First-principles data

Q: What does r2SCAN+U give for tantalite-(Mn) (MnTa₂O₆)?
A: The unit cell volume (Z = 4) is 425.9 Å³.

Task: estimate the TM result for TiCu₂Ga (Fm3̄m).
Answer: unit cell volume (16 atoms) 210.0 Å³

Task: estimate the r2SCAN+rVV10 result for HgZnBeTe₃ (C222₁).
Answer: unit cell volume (Z = 4) 668.9 Å³

Task: estimate the DFT-r2SCAN result for Sc₄AsSe₂ (Cmcm).
Answer: unit cell volume 587.4 Å³ and number of formula units Z 4

Task: estimate the r2SCAN+rVV10 result for BaCa2CdBr8 (P2/m).
Answer: unit cell volume 403.1 Å³ and number of atoms in the cell 12

Q: What does DFT-r2SCAN give for SiSn (Pm3̄m)?
A: The unit cell volume is 42.29 Å³, the number of formula units Z is 1 and the volume per atom is 21.15 Å³.

Task: estimate the SevenNet-l3i5 (machine-learned potential) result for Ba₂IrO₄ (I4/mmm).
Answer: unit cell volume (Z = 2) 223.5 Å³

Task: estimate the r2SCAN+rVV10 result for Li₁₁Si₆As₅Te₂₂ (P1).
Answer: unit cell volume (44 atoms) 1181 Å³ and volume per atom 26.83 Å³

Q: What does PET-OMAD-S (machine-learned potential) give for In₅P₃As₂ (Cm)?
A: The unit cell volume is 529.8 Å³ and the number of formula units Z is 2.

Task: estimate the CHGNet 0.3.0 (machine-learned potential) result for B2 TaRu (Pm3̄m).
Answer: unit cell volume 32.11 Å³ and number of atoms in the cell 2

Task: estimate the HSEsol result for ScInTe3 (Cmc21).
Answer: unit cell volume (20 atoms) 652.2 Å³

Task: estimate the PET-OMat-S (machine-learned potential) result for ZrNbMo2N4 (P2/m).
Answer: unit cell volume (8 atoms) 87.07 Å³

Task: estimate the DFT-PBEsol result for NiIn₂ (P4/mmm).
Answer: unit cell volume (3 atoms) 57.45 Å³

Task: estimate the DFT-PBEsol result for BaMn₂Bi₂ (I4/mmm) (remark: not the ground state).
Answer: unit cell volume 272.3 Å³ and number of atoms in the cell 10

Task: estimate the DFT-PBEsol result for TiTa3Si2 (Fmm2).
Answer: unit cell volume 374.9 Å³ and number of atoms in the cell 24

Q: What does PET-MAD-S 1.6 (machine-learned potential) give for Mg₂TlAlBr₈ (Cmmm)?
A: The unit cell volume (Z = 2) is 710.8 Å³.

Task: estimate the DFT (LDA) result for K₂GeF₆ (Fm3̄m).
Answer: unit cell volume (36 atoms) 496.0 Å³ and volume per atom 13.78 Å³

Task: estimate the DFT-r2SCAN result for Ca₅CAs₂ (P6̄2m).
Answer: unit cell volume (72 atoms) 1988 Å³ and volume per atom 27.61 Å³

Task: estimate the PET-OMat-S (machine-learned potential) result for MnNiGa (P6₃/mmc).
Answer: unit cell volume 76.12 Å³, number of formula units Z 2 and volume per atom 12.69 Å³

Task: estimate the r2SCAN+rVV10 result for PtV₂Se₆ (C2/m).
Answer: unit cell volume 374.4 Å³, number of formula units Z 2 and volume per atom 20.80 Å³

Q: What does PBE+D3 give for Sn₃ZnO₄ (Pmm2)?
A: The unit cell volume is 143.3 Å³ and the number of formula units Z is 1.

Task: estimate the HSE06+D3 result for CsOs₂O₆ (Fd3̄m).
Answer: unit cell volume 1027 Å³ and number of atoms in the cell 72

Q: What does DFT (LDA) give for Ti₃Rh (Pm3̄n)?
A: The unit cell volume (Z = 2) is 118.1 Å³.

Q: What does PET-MAD-S 1.6 (machine-learned potential) give for Na₂Li₂CaP₂ (R3̄m)?
A: The unit cell volume (hexagonal axes) is 410.3 Å³ and the number of formula units Z is 3.

Task: estimate the DFT-r2SCAN result for ordered CaGa₃Si₀.₅Ge₀.₅ (Amm2).
Answer: unit cell volume (20 atoms) 402.6 Å³

Task: estimate the DFT-PBEsol result for TiMoCo (Ima2).
Answer: unit cell volume 164.6 Å³ and number of formula units Z 4

Task: estimate the DFT-r2SCAN result for Li₃Sc(BO₃)₂ (P1).
Answer: unit cell volume (Z = 1) 112.0 Å³ and volume per atom 9.330 Å³

Q: What does PET-OMAD-S (machine-learned potential) give for SrAu₅ (F4̄3m)?
A: The unit cell volume (Z = 4) is 474.1 Å³ and the volume per atom is 19.76 Å³.

Q: What does DFT-PBEsol give for B2 ZrRu (Pm3̄m)?
A: The unit cell volume is 33.75 Å³ and the number of atoms in the cell is 2.

Task: estimate the SevenNet-0 (machine-learned potential) result for Na₃Mn₂AsO₆ (C2/m).
Answer: unit cell volume 277.6 Å³, number of atoms in the cell 24 and volume per atom 11.57 Å³

Task: estimate the DFT-PBEsol result for Ti₆ZnAs₂ (P6̄2m).
Answer: unit cell volume 140.8 Å³ and number of atoms in the cell 9

Q: What does r2SCAN+U give for CoF₂ (I4̄2d)?
A: The unit cell volume is 269.9 Å³, the number of formula units Z is 4 and the volume per atom is 22.49 Å³.